DFT results

[vdW-DF-cx] BaPdH₂ (space group R3̄m, #166): conventional cell volume (hexagonal axes, Z = 3) = 229.1 Å³
[GGA-PBEsol] Co₃Si (space group Pm3̄m, #221): conventional cell volume (4 atoms) = 40.94 Å³
[r2SCAN+rVV10] Tl3VSe4 (space group I-43m): conventional cell volume (Z = 2) = 463.8 Å³
[MACE-MPA-0 (machine-learned potential)] Au (space group Fm3̄m, #225): conventional cell volume = 72.33 Å³, number of atoms in the cell = 4
[GGA-PBEsol] TaRu₃Ge₂ (space group P4/mmm, #123): conventional cell volume = 84.63 Å³, number of formula units Z = 1
[PET-OMat-S (machine-learned potential)] MgCN₂ (space group R3̄m, #166): conventional cell volume (hexagonal axes, 12 atoms) = 134.4 Å³
[DFT-LDA] KNaLi₄Ag₂I₈ (space group Cm, #8): conventional cell volume = 1091 Å³, number of atoms in the cell = 32, volume per atom = 34.09 Å³
[BEEF-vdW] MgCu2-type ScNi₂: conventional cell volume = 334.6 Å³, number of formula units Z = 8
[r²SCAN] Si₂SnGe (space group P4̄m2, #115): conventional cell volume = 96.67 Å³, number of atoms in the cell = 4, volume per atom = 24.17 Å³
[GFN1-xTB (tight binding)] beta-tin Ge (space group I4₁/amd, #141): conventional cell volume (4 atoms) = 76.86 Å³, volume per atom = 19.21 Å³
[PET-OMat-S (machine-learned potential)] SrCaAu₂ (space group Amm2, #38): conventional cell volume = 224.4 Å³, number of formula units Z = 2, volume per atom = 28.05 Å³
[r²SCAN] NiCo₂O₄ (space group Imma, #74): conventional cell volume (28 atoms) = 264.6 Å³
[r²SCAN] CsNaSr₆Nb₁₆O₃₂ (space group Pm, #6): conventional cell volume = 765.5 Å³, number of atoms in the cell = 56, volume per atom = 13.67 Å³
[BLYP] CdO (space group P4₂/mnm, #136): conventional cell volume (Z = 4) = 144.9 Å³
[DFT-LDA] Rb₂YScSe₂S₂ (space group P2/m, #10): conventional cell volume = 205.6 Å³, number of atoms in the cell = 8
[GGA-PBEsol] Cr₇Ge (space group I4/mmm, #139) (remark: doubtful): conventional cell volume = 184.4 Å³, number of atoms in the cell = 16
[r²SCAN] YBeAl3 (space group I4mm): conventional cell volume (Z = 2) = 174.3 Å³
[rev-vdW-DF2] gamma-N: conventional cell volume = 87.52 Å³, number of atoms in the cell = 4
[MACE-MPA-0 (machine-learned potential)] Sc₂Rh₃Ge (space group R3̄m, #166): conventional cell volume (hexagonal axes, 18 atoms) = 299.3 Å³
[r2SCAN+rVV10] ZrTaV₂Se₆ (space group P3̄c1, #165): conventional cell volume (40 atoms) = 832.4 Å³
[r2SCAN+rVV10] WTe₂ (space group P6̄m2, #187): conventional cell volume (Z = 3) = 239.0 Å³
[SevenNet-0 (machine-learned potential)] cubic SrTaO₃: conventional cell volume = 67.33 Å³, number of atoms in the cell = 5, volume per atom = 13.47 Å³
[BLYP] La3Zn2Ga (space group P4/mmm): conventional cell volume (6 atoms) = 170.4 Å³
[PET-OMat-S (machine-learned potential)] Fe₂Co₇Pt₃ (space group Cm, #8): conventional cell volume = 297.8 Å³, number of atoms in the cell = 24